Calculated properties

* K<sub>2</sub>V<sub>3</sub>O<sub>8</sub> (P4bm): r2SCAN+U and HSE06 (remark: signs depend on the cell's orientation) piezoelectric coefficient e15 0.63 C m⁻², piezoelectric coefficient e31 0.13 C m⁻², piezoelectric coefficient e33 0.37 C m⁻²
* CsCeFeS<sub>3</sub> (P2<sub>1</sub>/m): r2SCAN+rVV10 total magnetic moment per atom 0.00 Bohr magnetons per atom
* Tl<sub>3</sub>Mn<sub>2</sub>SnCl<sub>9</sub> (P-3m1): r2SCAN+U+rVV10 shifted to the HSE06 gap static refractive index n(0) 2.02, high-frequency dielectric constant ε<sub>∞</sub> 4.07, 589 nm refractive index 2.09, optical anisotropy Δn in the long-wavelength limit 0.021, birefringence (λ = 589 nm) 0.021, ν<sub>d</sub> 19
* RbSmSe<sub>2</sub> (R-3m), at 300 K: r2SCAN+rVV10 κ<sub>L</sub>,a 3.8 W/m·K, κ<sub>L</sub>,b 3.8 W/m·K, lattice thermal conductivity along the c axis 2.2 W/m·K
* Mg<sub>6</sub>Al<sub>2</sub>N (Fm-3m), on the lattice of Mg6In2N: MS0 calculated bandgap 0.00 eV
* Mn<sub>5</sub>Fe<sub>2</sub>Co<sub>7</sub> (P4/mmm): MEAM (force field) C<sub>44</sub> 105.5 GPa, Poisson's ratio (Hill) 0.388, longitudinal sound velocity v<sub>l</sub> (polycrystalline) 5.458 km/s, transverse acoustic velocity v<sub>T</sub> in polycrystalline form 2.339 km/s, Debye temperature derived from elastic moduli 349.1 K
* Ba2ZnIn3Al4 (P-4m2): r²SCAN density of states at the Fermi level 0.27 per eV per atom
* CaSi contact to Si(110), with In segregation: r²SCAN interface energy E<sub>int</sub> 0.62 J m-2
* Cs<sub>2</sub>CeO<sub>3</sub> (Cmc2<sub>1</sub>): r²SCAN formation energy from the elements -2.52 eV/atom
* ScCd<sub>2</sub> (P6/mmm), on the lattice of ScZn2: WC+SOC electronic DOS in a window of about ±0.2 eV centered on the Fermi energy 0.715 states/eV per atom, mean magnitude of the group velocity on the Fermi surface 4.542 10⁵ m/s
* Y<sub>2</sub>CoIrAl (Imm2): r²SCAN intensity reflection coefficient at 450 nm 48 %, intensity reflection coefficient at 550 nm 50 %, intensity reflection coefficient at 633 nm 54 %, intensity reflection coefficient at 650 nm 54 %
* ordered Cs<sub>0.75</sub>Li<sub>0.25</sub>Si (Pnma): HSE calculated minimum vertical gap between the valence and conduction bands 1.89 eV, bandgap calculated with spin–orbit coupling (SOC) 1.87 eV